SbTeS in P-1 by PET-OMAD-S+D3(BJ) (machine-learned potential) => cell volume (6 atoms) 151.4 Å³
cubic BAs in F-43m by PBE0 => cell volume V 108.6 Å³, number of atoms in the cell 8
MgAuP in P63/mmc by PBEsol => cell volume V 107.9 Å³, number of atoms in the cell 6, volume per atom 17.98 Å³
BaB2O3F2 in P63cm by r2SCAN => cell volume V 174.1 Å³, number of atoms in the cell 16
LiPd2Be in Fm-3m by r2SCAN => unit cell volume (Z = 4) 186.9 Å³
3R-WS2 by rev-vdW-DF2 => unit cell volume (hexagonal axes) 161.7 Å³, number of formula units Z 3, volume per atom 17.96 Å³
CdGe2Br6 in C2/m by rev-vdW-DF2 => volume of the unit cell 530.4 Å³, number of formula units Z 2, volume per atom 29.47 Å³
NaRuOBr4 in C2/m by r2SCAN+rVV10 => unit cell volume (Z = 2) 329.6 Å³, volume per atom 23.54 Å³
Ru2Co3Ni2 in R3m by PBEsol (remark: not the ground state) => unit cell volume (hexagonal axes, Z = 3) 239.5 Å³
Hf2TiVO8 in P2/m by SevenNet-l3i5 (machine-learned potential) => unit cell volume 139.3 Å³, number of atoms in the cell 12, volume per atom 11.60 Å³
CaWO4 in I4_1/a by r2SCAN => volume of the conventional unit cell 311.7 Å³, number of atoms in the cell 24
Mo4CrFe3Si4 in Pm by r2SCAN => unit-cell volume 157.4 Å³, number of formula units Z 1
HgAl4As4Se in R3m by r2SCAN => cell volume V (hexagonal axes, Z = 3) 717.9 Å³, volume per atom 23.93 Å³
Ca2Zn2Ga in Immm by r2SCAN => volume of the conventional unit cell (10 atoms) 222.7 Å³, volume per atom 22.27 Å³
RuW2AlN4 in P3m1 by mBEEF => unit cell volume 90.00 Å³, number of atoms in the cell 8
V2PdAu in P4/mmm by HSEsol => cell volume V 55.88 Å³, number of atoms in the cell 4
PdNi2Sn in Fm-3m by SevenNet-l3i5 (machine-learned potential) => unit cell volume (Z = 4) 226.7 Å³
ZnSnSbP in Cc by r2SCAN+rVV10 => unit-cell volume (Z = 4) 421.3 Å³
KNiAsO4·H2O in Pmn2_1 by r2SCAN+U => volume of the conventional unit cell (20 atoms) 229.6 Å³
YPtP in P6_3/mmc by r2SCAN+rVV10 => volume of the conventional unit cell 112.9 Å³, number of formula units Z 2
Ti2V3C4 in C2/m by r2SCAN => volume of the unit cell (18 atoms) 184.7 Å³
Sr2FePt4Ge3 in P-4m2 by r2SCAN => unit cell volume 194.4 Å³, number of atoms in the cell 10
Nb2O3 in P4/m by r2SCAN => unit-cell volume (15 atoms) 181.6 Å³
CsMgN3O6 in R3 by PBEsol => unit cell volume (hexagonal axes, Z = 3) 443.8 Å³